First-principles data

Within DFT (r2SCAN), Zr2Nb3W in R-3m is found to have a volume of the unit cell (hexagonal axes, 18 atoms) of 354.6 Å³. V2Au in P-1 was studied in hybrid DFT (HSE06), where its unit cell volume (Z = 2) equals 87.01 Å³.